BiIn3Se (space group P2_1/m)
functional: r2SCAN+rVV10
permittivity at 633 nm (ε1): 10
permittivity at 633 nm (ε2): 26

MgCr5Se8 (space group F-43m), at 300 K
functional: r²SCAN
cubic forces at classical thermal displacements percent of harmonic: 19
four phonon percent of heat carrying phonons scattering: 8
tunnelling percent of conductivity: 5

ErNi10Si2 (space group P4/nmm)
functional: r²SCAN
interband ε2 (3 eV): 12
interband ε2 (5 eV): 5.9

IrLaMgSi2 (space group I-4m2)
functional: r²SCAN
mean interband ε2 from 800 to 2500 nm: 32

YCoIn (space group C2/m)
functional: r²SCAN
log moment slope with log volume: 1.01
hydrostatic bulk modulus: 77.8 GPa

potassium lanthanum sulfide (space group R-3m), point defect Cl_S, at the allowed chemical potentials that minimize its formation energy
functional: r2SCAN+rVV10 with HSE06 band edges
formation energy with Fermi level at valence band top (charge +1): -2.17 eV
formation energy with Fermi level at valence band top (charge 0): 1.25 eV

Ba3FeO4 (space group R-3c)
functional: r2SCAN+U
mean spins with what they induce (Fe): 4 μB

C12H8IN3 (space group P-1)
functional: r2SCAN+rVV10
bulk modulus: 13 GPa

BiHfMg2O6 (space group R3), -1.2% (0001) biaxial strain
functional: r²SCAN
volume: 11.8 Å³ per atom

C6H8NNaO5 (space group Ima2)
functional: r2SCAN+rVV10
electron density of states mass: 3.0 m_e
effective density of conduction states at 300 K: 1.3e+20 per cm³
distance to the next conduction band: 0.20 eV
hole mass: 7.8 m_e
hole density of states mass: 9.2 m_e
effective density of valence states at 300 K: 7e+20 per cm³

Al5As3In2P4 (space group R3m), point defect V_In^0 (site 2 of 2), pure-element reservoirs, 42-atom supercell
functional: r²SCAN
remark: doubtful
formation energy: 3.04 eV

Zn on diamond(111)
functional: r²SCAN
interface energy: 3.48 J/m²

Td-WTe2/monolayer ZrSe2 contact
functional: r2SCAN+rVV10 with HSE06 band edges
remark: this method failed a lab check: a barrier's change between two contacts, against spectra
electron barrier: 0.223 eV
hole barrier: 0.819 eV

Ag2Cd3P10 (space group R3m), Ge on P's site, site 3a at 0 0 0.53, in the growth that favours it most
functional: r2SCAN with HSE06 band edges
formation energy with Fermi level at valence band top (charge 0): 0.97 eV
formation energy with Fermi level at valence band top (charge -1): 1.53 eV

CuLaO3 (space group Pnma)
functional: r2SCAN shifted to the HSE06 gap
refractive index at long wavelengths: 3.27
electronic permittivity: 10.7
refractive index at 589 nm: 4.95
birefringence at long wavelengths: 0.133
birefringence at 589 nm: 0.398
onset of direct absorption at 1 per μm: 2.25 eV

In4O8Ti (space group C2/m)
functional: HSE
calculated least direct gap: 3.24 eV
density: 5.82 g/cm³
energy above competing phases: 107 meV/atom